compound & space group & case & theory & remark & result \\
\hline
ZrMo$_2$Te$_6$ & P$\bar{3}$1m, no. 162 & - & PBEsol+DMFT & - & coefficient of the T-linear term in the electronic heat capacity 16.200 mJ/(mol K²) \\
Cr2InB2 & Cmmm & +1.5% uniaxial strain along [010] & PBEsol+DMFT & - & coefficient of the T-linear term in the electronic heat capacity 12.085 mJ/(mol K²) \\
RuCo$_7$ & Pmmm, no. 47 & - & PBEsol+DMFT & - & coefficient of the T-linear term in the electronic heat capacity 99.92 mJ/(mol K²) \\
FeGe2 & I4/mcm & - & PBEsol+DMFT & - & coefficient of the T-linear term in the electronic heat capacity 32.55 mJ/(mol K²) \\
L12 Mn$_3$Sb & Pm$\bar{3}$m, no. 221 & - & r²SCAN & - & vibrational contribution to the entropy at 50 K 13.6 J/(mol K); vibrational contribution to the entropy at 100 K 49.2 J/(mol K); vibrational contribution to the entropy at 200 K 105.6 J/(mol K); vibrational contribution to the entropy at 298 K 142.8 J/(mol K); vibrational contribution to the entropy at 600 K 210.8 J/(mol K); vibrational contribution to the entropy at 1000 K 261.6 J/(mol K) \\
Ti$_2$RhPtGa$_2$ & P$\bar{6}$m2, no. 187 & - & r²SCAN & - & convex hull distance ΔE$_{hull}$ 27 meV atom⁻¹; crystal binding energy relative to isolated atoms 5.19 eV per atom; N(E$_F$) 0.62 per eV per atom; bare Sommerfeld coefficient 8.76 mJ/(mol K²); density 9.86 g/cc; formation enthalpy with spin-orbit coupling -0.828 eV per atom \\
amorphous Si62Zr23B15 oxide & - & - & r2SCAN+rVV10 & a learned potential made the glass; the cells have voids & S$_{vib}$ at T = 300 K 1.84 k_B per atom; vibrational zero-point energy 99.0 meV atom⁻¹ \\
a-C:H (70 at.% C and 30 at.% H, ρ = 2.146 g/cm³) & - & - & r2SCAN+rVV10 & a learned potential made the glass & S$_{vib}$ at T = 300 K 0.572 k_B per atom; vibrational zero-point energy 212 meV atom⁻¹ \\